Calculated properties

* ZnMn2F6 in P42/mnm, at 300 K: r2SCAN+U a-axis κph within one 100 nm crystallite 4.4 W/m·K, κL ∥ b (within one 100 nm grain) 4.4 W/m·K, grain-interior phonon thermal conductivity parallel to c at 100 nm grain size 5.5 W/m·K
* RuP3O9 in P-1, T/K = 300: DFT (r2SCAN) a-axis κph within one 100 nm crystallite 4.1 W/m·K, κL ∥ b (within one 100 nm grain) 3.8 W/m·K, grain-interior phonon thermal conductivity parallel to c at 100 nm grain size 3.9 W/m·K
* Fe3BO3F3 in P63/m, T/K = 600: r2SCAN+U a-axis κph within one 100 nm crystallite 1.8 W/m·K, κL ∥ b (within one 100 nm grain) 1.8 W/m·K, grain-interior phonon thermal conductivity parallel to c at 100 nm grain size 3.0 W/m·K
* Sr3ScB3O9 in R-3, T/K = 300: DFT (r2SCAN) a-axis κph within one 100 nm crystallite 1.5 W/m·K, κL ∥ b (within one 100 nm grain) 1.5 W/m·K, grain-interior phonon thermal conductivity parallel to c at 100 nm grain size 2.0 W/m·K
* AlAuSe2 in P42/m, T/K = 300: r2SCAN+rVV10 a-axis κph within one 100 nm crystallite 1.1 W/m·K, κL ∥ b (within one 100 nm grain) 1.1 W/m·K, grain-interior phonon thermal conductivity parallel to c at 100 nm grain size 3.1 W/m·K
* V2O3F in Imma, T/K = 300: r2SCAN+U a-axis κph within one 100 nm crystallite 16 W/m·K, κL ∥ b (within one 100 nm grain) 10 W/m·K, grain-interior phonon thermal conductivity parallel to c at 100 nm grain size 5.8 W/m·K
* alpha-TiNI in Pmmn, T/K = 600: r2SCAN+rVV10 a-axis κph within one 100 nm crystallite 4.8 W/m·K, κL ∥ b (within one 100 nm grain) 5.5 W/m·K, grain-interior phonon thermal conductivity parallel to c at 100 nm grain size 0.38 W/m·K
* HfInCuS4 in Imma, T/K = 300: DFT (r2SCAN) a-axis κph within one 100 nm crystallite 2.3 W/m·K, κL ∥ b (within one 100 nm grain) 1.7 W/m·K, grain-interior phonon thermal conductivity parallel to c at 100 nm grain size 1.5 W/m·K